We ran r²SCAN+rVV10 on Sr$_{3}$BiN (P6$_{3}$/mmc) and found that its formation energy relative to the convex hull is 19 meV atom⁻¹, its cohesive energy (E$_{coh}$) is 3.73 eV per atom, its calculated density is 5.55 g/cm³ and its E$_{form}$ (SOC) is -1.075 eV per atom.
We ran DFT-r2SCAN on K$_{3}$AuO$_{2}$ (P4$_{2}$/mnm) and found that its formation energy relative to the convex hull is 12 meV atom⁻¹, its cohesive energy (E$_{coh}$) is 3.10 eV per atom, its calculated density is 4.30 g/cm³ and its E$_{form}$ (SOC) is -1.153 eV per atom.
We ran DFT-r2SCAN on Na$_{2}$ZnPtO$_{4}$ (P2/m) and found that its formation energy relative to the convex hull is 19 meV atom⁻¹, its cohesive energy (E$_{coh}$) is 3.98 eV per atom, its calculated density is 7.03 g/cm³ and its E$_{form}$ (SOC) is -1.403 eV per atom.
When GeOSe (P21/c) is calculated with r²SCAN+rVV10, the formation energy relative to the convex hull is 104 meV atom⁻¹, the cohesive energy (E$_{coh}$) is 4.20 eV per atom and the calculated density is 4.27 g/cm³.